Ca3Au9Si2 (Pnnm) by r2SCAN meta-GGA → total DOS at the Fermi energy calculated with SOC 0.33 per eV per atom
Na2ZnSiO4 (Pc) by r2SCAN meta-GGA → splitting of the top two valence bands 0.00 eV
Ba2PtAl (Amm2) by r2SCAN meta-GGA → net spin moment 0.0 μB per atom
Cs3NaSe2 (Ibam) by r2SCAN+rVV10 → enthalpy of formation -1.3 eV atom⁻¹
TaNb3S8 (R-3m) by r2SCAN+rVV10 → total DOS at the Fermi energy calculated with SOC 0.58 per eV per atom, spin-orbit-corrected cohesive energy E_coh 5.54 eV atom⁻¹
CaSc4Al5 (P4/mmm) by r2SCAN meta-GGA → K0 69 GPa
K2CrCl5·H2O (Pnma) by r2SCAN+U → mean atomic volume 21 Å³/atom
KTlO2 (R-3m) by PBEsol+D4 (remark: doubtful) → direction-averaged optical dielectric constant 4.989, static refractive index n(0) averaged over directions 2.234
a-Ta0.7Ca0.3O2.05/monolayer WS2 heterojunction by dielectric-dependent PBE0 (remark: a learned potential made the glass; this method failed its lab check) → theoretical Eg,ins 6.024 eV
Ag2Cu3Zn (P4/mmm) by DFT (PBEsol) → enthalpy of formation 0.0 eV atom⁻¹
CoNiGe2Si2 (R-3m) by DFT-LDA → DOS near EF (about ±0.2 eV) 0.216 states/eV per atom
La3EuZr4O14 (R-3m) by r2SCAN meta-GGA → energy above the ground-state hull 1 meV/atom, cohesive energy 7.20 eV atom⁻¹, mass per unit volume 6.16 g/cm3
NbAuGa2 (P4/mmm) by r2SCAN meta-GGA → K0 152 GPa
Li3TcH7 (P1) by r2SCAN meta-GGA → me* at 26° from b 1.7 m_0, me* (4° from [001]) 3.5 m_0, electron effective mass m* along a direction tilted 4° from the reciprocal axis a* 23 m_0
GdSF (P4/nmm), at 600 K by r2SCAN meta-GGA → force from third-order IFCs as % of that from second-order IFCs at classical thermal displacements 19, percentage share of four-phonon interactions in the scattering of heat-conducting phonons 11, tunnelling contribution as a percentage of thermal conductivity 10
arsenopyrite-type RuAsS, 600 K by r2SCAN meta-GGA → κL along a in a single 100 nm grain 9.4 W/mK, phonon thermal conductivity in the b direction inside one 100 nm grain 8.5 W/mK, lattice thermal conductivity κL of an individual 100 nm crystallite along the c axis 9.7 W/mK
Co3AgC (Pm-3m) by DFT (PBEsol) → C44 81.78 GPa, maximum local spin moment 0.763 μ_B, VRH Poisson's ratio 0.317, longitudinal wave velocity of the polycrystalline aggregate 6.280 km s⁻¹, polycrystalline transverse sound velocity 3.250 km s⁻¹, θD from elastic constants 492.5 K
PbMnO(BO3) (Pnma) by r2SCAN+U → energy above the ground-state hull 0.0 meV/atom, mass per unit volume 6.40 g/cm3, E_form (SOC) -2.081 eV atom⁻¹
C28H32CdO9 (C2) by r2SCAN+rVV10 → principal EFG component Vzz at the Cd site -4.82 ×10²¹ V/m², quadrupole asymmetry parameter for cadmium 0.52
kesterite Cu2BeSnSe4 by strained cells' levels (r2SCAN, without spin-orbit coupling) → deformation potential constant E1 for electrons 4.5 eV
Li2O2 (C2/m), substitutional F on the O site by HSE06 hybrid DFT (remark: further charges may be stable) → trap level Et − Ev (−/0) 1.93 eV, trap depth Ec − Et (−/0) 2.97 eV
Ca2NCl (R-3m), electrons in the conduction band by HSE06 with spin–orbit coupling → S at carrier concentration 1e+18 cm⁻³ and T = 600 K -621 μV/K, S at carrier concentration 1e+19 cm⁻³ and T = 600 K -423 μV/K, S at carrier concentration 1e+20 cm⁻³ and T = 600 K -231 μV/K, S at carrier concentration 1e+21 cm⁻³ and T = 600 K -79 μV/K
α-SnO (P4/nmm) by r2SCAN meta-GGA → mass per unit volume 6.25 g/cm3, energy relative to competing phases 41 meV/atom, cohesive energy 4.41 eV atom⁻¹ [measured: density = 6.446 g/cm³ (tetragonal), cohesive energy = 837.1 kJ/mol (atomisation enthalpy at 298 K)]
CsBeSbTe3 (P21/m) by r2SCAN+rVV10 → enthalpy of formation -0.5 eV atom⁻¹